Calculated properties

tetragonal lithium zinc aluminum oxide (LiZn2AlO4) (I-42m, tetragonal), neutral lithium-on-aluminum antisite, vs. pure elements, 40 atoms/cell by vdW-DF (remark: doubtful: it includes the strain energy of another functional's geometry) => formation energy E_f 6.99 eV
orthorhombic YMg6Al intermetallic (Amm2, orthorhombic) by r2SCAN => interband contribution to ε2 at 0.5 eV 101, interband contribution to ε2 at 0.75 eV 76, interband contribution to ε2 at 1 eV 46, interband contribution to ε2 at 1.25 eV 42, interband contribution to ε2 at 1.5 eV 35, interband contribution to ε2 at 2 eV 17
cubic HfFeRhSn intermetallic (F-43m, cubic) by r2SCAN => electronic density of states at the Fermi level N(EF) 0.36 per eV per atom
cubic Cu3AsSe4 (P-43m, cubic) by r2SCAN => plasma energy ħω_p 2.9 eV, Fermi-surface rms of the electron group velocity 0.46 ×10⁶ m/s, ω_log 11 meV, Allen–Dynes root-mean-square phonon frequency ω2 14 meV, product λ⟨ω²⟩ of electron-phonon coupling strength and mean-square phonon energy 65 meV², λ-weighted median phonon energy 9.5 meV